First-principles data

Na<sub>2</sub>PbS<sub>2</sub> (P-3m1, no. 164) by r2SCAN+rVV10, with polar phonons by Feynman's polaron => electron large-polaron effective mass 0.511 m0, effective mass of the large hole polaron 2.137 m0
RbAgTe (P4/nmm, no. 129) by r2SCAN+rVV10, with polar phonons by Feynman's polaron => electron large-polaron effective mass 0.201 m0
CaAl<sub>2</sub>Te<sub>4</sub> (P4/nbm, no. 125) by r2SCAN+rVV10, with polar phonons by Feynman's polaron => electron large-polaron effective mass 0.315 m0, effective mass of the large hole polaron 0.624 m0
KScSeS (R3m) by r2SCAN+rVV10 => electron large-polaron effective mass 1.028 m0, Fröhlich electron–LO-phonon coupling constant α for the conduction band 1.75, large electron polaron binding energy 67.1 meV, Fröhlich hole–LO-phonon coupling constant α 1.60, Fröhlich polaron binding energy for holes 60.7 meV, mode-averaged longitudinal polar-optical phonon energy 38 meV
LiZnF<sub>3</sub> (R3c, no. 161) by r2SCAN, with polar phonons by Feynman's polaron => electron large-polaron effective mass 1.266 m0
FrGeCl<sub>3</sub> (Cmc2<sub>1</sub>, no. 36) by r2SCAN+rVV10 => electron large-polaron effective mass 1.170 m0, effective mass of the large hole polaron 0.354 m0, Fröhlich electron–LO-phonon coupling constant α for the conduction band 3.05, large electron polaron binding energy 76.7 meV, Fröhlich hole–LO-phonon coupling constant α 1.96, Fröhlich polaron binding energy for holes 48.6 meV
LiCd2AsI2 (I-4m2) by r2SCAN+rVV10, with polar phonons by Feynman's polaron => electron large-polaron effective mass 0.200 m0
AlS (R3m, no. 160) by r2SCAN+rVV10, with polar phonons by Feynman's polaron => electron large-polaron effective mass 0.602 m0